Computed values

[PBEsol] ordered Mg0.4Hg0.4Zn0.2S (space group R3m), -1.5% (11-20) biaxial strain: lowest optical phonon frequency at Γ (imaginary shown as negative) = 19.82 cm⁻¹
[PBEsol] SrIrCuZn (space group R3m): lowest optical phonon frequency at Γ (imaginary shown as negative) = 63.92 cm⁻¹
[r2SCAN] ilmenite-type calcium stannate: lowest optical phonon frequency at Γ (imaginary shown as negative) = 157.7 cm⁻¹, average κL at room temperature = 12.26 W m⁻¹ K⁻¹, phonon thermal conductivity perpendicular to the c-axis at room temperature = 13.62 W m⁻¹ K⁻¹, κL,c(300 K) = 9.536 W m⁻¹ K⁻¹, κl,avg (300 K, no isotope scattering) = 12.44 W m⁻¹ K⁻¹ [lab value: CaSnO3 (Pnma): thermal conductivity = 0.0302 W/(cm K) (ceramic, 317.9 K, sample density 5.08 g/cm3, water absorption 0.57%, longitudinal heat flow), thermal conductivity = 0.03 W/(cm K), or 3 W/(m K) (ceramic, 337.4 K, sample density 5.08 g/cm3, water absorption 0.57%, longitudinal heat flow)]
[PBEsol] Zr2Co2Ni (space group Immm): lowest optical phonon frequency at Γ (imaginary shown as negative) = 108.5 cm⁻¹
[SevenNet-0 (machine-learned potential)] Ta4CO (space group C2/m), with the lattice vectors of Ta4CN: lowest optical phonon frequency at Γ (imaginary shown as negative) = 84.96 cm⁻¹
[PET-MAD-S 1.6 (machine-learned potential)] Sc3Pt2 (space group P-3m1): lowest optical phonon frequency at Γ (imaginary shown as negative) = 97.73 cm⁻¹
[PBEsol] chalcopyrite-type CuPN2, -2.4% (110) biaxial strain: lowest optical phonon frequency at Γ (imaginary shown as negative) = 107.0 cm⁻¹, average high-frequency dielectric constant = 6.841, mean long-wavelength refractive index = 2.615
[HSE12s] ordered GaP0.2As0.4Sb0.4 (space group Imm2): lowest optical phonon frequency at Γ (imaginary shown as negative) = 53.35 cm⁻¹
[PBEsol] tungsten (W) (space group Pm-3n), -0.75% (001) biaxial strain: lowest optical phonon frequency at Γ (imaginary shown as negative) = 100.8 cm⁻¹
[HSE06] TaRhFe (space group P63/mmc): lowest optical phonon frequency at Γ (imaginary shown as negative) = 98.41 cm⁻¹
[PET-MAD-S 1.6 (machine-learned potential)] Ag5Al (space group P4/mmm), at p = 6 GPa: lowest optical phonon frequency at Γ (imaginary shown as negative) = 70.10 cm⁻¹
[HSE06] zinc molybdate (ZnMoO4) (space group P2/c), +3% strain along the [001] axis, no transverse cell relaxation: lowest optical phonon frequency at Γ (imaginary shown as negative) = 59.82 cm⁻¹
[HSE12s+SOC] Cs2RbPF6 (space group Fm-3m), on the lattice of Cs2RbAsF6: lowest optical phonon frequency at Γ (imaginary shown as negative) = -273.3 cm⁻¹
[PBEsol] Ti2NiAs (space group P21/m): lowest optical phonon frequency at Γ (imaginary shown as negative) = 113.6 cm⁻¹
[r²SCAN+D3(BJ)] calcium hexafluorotitanate (CaTiF6) (space group Fm-3m): lowest optical phonon frequency at Γ (imaginary shown as negative) = -29.31 cm⁻¹, average high-frequency dielectric constant = 2.054, mean long-wavelength refractive index = 1.433, linear birefringence (e-ray index minus o-ray index) = 0.000
[HSE06] BaPt4In (space group F-43m): lowest optical phonon frequency at Γ (imaginary shown as negative) = 57.62 cm⁻¹
[PBEsol] CuInSn (space group R-3m): lowest optical phonon frequency at Γ (imaginary shown as negative) = 57.12 cm⁻¹, ρab (phonon-limited, 300 K) = 8.283 uOhm cm, c-axis electron-phonon resistivity at room temperature = 7.767 uOhm cm, total EPC strength λ = 0.396, electron MFP at room temperature = 13.53 nm
[GFN1-xTB (tight binding)] Al4PAs2Sb (space group I-42m): lowest optical phonon frequency at Γ (imaginary shown as negative) = 43.57 cm⁻¹
[PET-OMat-S (machine-learned potential)] BaFe2PAs (space group I4mm), +0.75% [100] uniaxial strain: lowest optical phonon frequency at Γ (imaginary shown as negative) = 89.30 cm⁻¹
[MACE-MPA-0 (machine-learned potential)] NiZrO3 (space group R-3): lowest optical phonon frequency at Γ (imaginary shown as negative) = 153.7 cm⁻¹
[PET-OMAD-S (machine-learned potential)] Ti5Ge (space group Cmmm), with the lattice vectors of Ti5Sn (remark: doubtful: it relaxed to a cell whose proportions differ from the given one's by over 8%): lowest optical phonon frequency at Γ (imaginary shown as negative) = 127.3 cm⁻¹
[rVV10] Hf4TiS6Se4 (space group P3m1), -0.5% uniaxial strain along [1-100]: lowest optical phonon frequency at Γ (imaginary shown as negative) = -56.25 cm⁻¹
[HSE06] ordered Ge0.3Si0.7 (space group Imm2): lowest optical phonon frequency at Γ (imaginary shown as negative) = 84.86 cm⁻¹
[HSE06] ottemannite (Sn2S3) (space group Pnma), +1.5% uniaxial strain along [010]: lowest optical phonon frequency at Γ (imaginary shown as negative) = 23.17 cm⁻¹
[r2SCAN] Cu4Ni2Sn3Sb3 (space group R32), +2% (11-20) biaxial strain: lowest optical phonon frequency at Γ (imaginary shown as negative) = 75.00 cm⁻¹
[HSE06+D3(BJ)] MgNbVO2F8 (space group Cm), +3.6% [100] uniaxial strain: lowest optical phonon frequency at Γ (imaginary shown as negative) = 52.69 cm⁻¹
[r2SCAN] Ag4AuSn (space group C2), -3.6% strain along the [001] axis, no transverse cell relaxation: lowest optical phonon frequency at Γ (imaginary shown as negative) = 65.33 cm⁻¹
[PBEsol] trichromium silicide (Cr3Si) (space group Fm-3m), with the lattice vectors of Co3Si: lowest optical phonon frequency at Γ (imaginary shown as negative) = 231.2 cm⁻¹
[PET-OMat-S (machine-learned potential)] RbLuS2 (space group P63/mmc): lowest optical phonon frequency at Γ (imaginary shown as negative) = 34.99 cm⁻¹
[r2SCAN] AcSCl (space group F-43m), ε_biax = +1% in the (111) plane, all other strains zero: lowest optical phonon frequency at Γ (imaginary shown as negative) = 143.2 cm⁻¹, average high-frequency dielectric constant = 4.286, mean long-wavelength refractive index = 2.070, linear birefringence (e-ray index minus o-ray index) = 0.001
[HSE06] SrZn2GaSn (space group Imm2): lowest optical phonon frequency at Γ (imaginary shown as negative) = 58.62 cm⁻¹
[r2SCAN] In2SnBi2 (space group C2/m), -0.5% biaxial strain in the (100) plane: lowest optical phonon frequency at Γ (imaginary shown as negative) = 14.86 cm⁻¹